1. AlN2Sc (P3m1): LAK unit cell volume 50.60 Å³, number of formula units Z 1